DFT results

PtIrO4 (Cmmm) by HSE06 -> sizes of the largest moments within atomic spheres (Ir) 0.46 μB, sizes of the largest moments within atomic spheres (O) 0.11 μB
RbMn4(PO4)3 (Pnnm) by HSE06 -> sizes of the largest moments within atomic spheres (Mn) 4.24 μB
Ca2AgF6 (P42/mnm) by HSE06 -> sizes of the largest moments within atomic spheres (Ag) 0.65 μB
RuOI2 (Immm) by HSE06 -> sizes of the largest moments within atomic spheres (Ru) 0.89 μB